| Compound | Symmetry | System | Method | WF [eV] |
|---|---|---|---|---|
| CaGe2Zn3(110) surface | #12 | thickness t = 7.8 Å | r2SCAN-L | 3.18 |
| I2OTb2(11-26) surface | #166 | - | r2SCAN+rVV10 | 3.26 |